## LiBe(CO3)F [Cc, no. 9]
HSE06 results
volume of the conventional unit cell (Z = 4): 329.0 Å³

## CuZr6N3 [P-31m, no. 162]
rev-vdW-DF2 results
unit-cell volume: 160.8 Å³
number of atoms in the cell: 10
volume per atom: 16.08 Å³

## SmScSi [I4/mmm, no. 139]
PBEsol results
unit cell volume: 282.3 Å³
number of formula units Z: 4
volume per atom: 23.53 Å³

## KYO2 [R-3m, no. 166]
LDA results
conventional cell volume (hexagonal axes): 180.7 Å³
number of formula units Z: 3

## BaPdAg2 [R-3m, no. 166]
r2SCAN results
cell volume (hexagonal axes): 312.4 Å³
number of formula units Z: 3
volume per atom: 26.03 Å³

## K2SmTmTe4 [P2/m, no. 10]
r2SCAN+rVV10 results
volume of the conventional unit cell: 280.2 Å³
number of atoms in the cell: 8
volume per atom: 35.03 Å³

## yttrium oxyfluoride [Fddd, no. 70]
r2SCAN results
unit cell volume: 690.2 Å³
number of atoms in the cell: 48
volume per atom: 14.38 Å³

## Tl3MnNp2Te6 [C2/m, no. 12]
r2SCAN+rVV10 results
unit cell volume (Z = 2): 804.2 Å³

## UAl [Cmcm]
r2SCAN results
cell volume: 154.2 Å³
number of formula units Z: 4
volume per atom: 19.27 Å³

## Al3As3Si3SeS2 [P31m, no. 157]
r2SCAN+D3(BJ) results
unit cell volume: 275.7 Å³
number of formula units Z: 1

## Si6S5 [C2/m, no. 12]
PET-OMat-S (machine-learned potential) results
volume of the unit cell (Z = 2): 515.1 Å³
volume per atom: 23.42 Å³

## YScInN3 [P3m1]
PET-OMAD-S (machine-learned potential) results
unit-cell volume: 75.80 Å³
number of atoms in the cell: 6
volume per atom: 12.63 Å³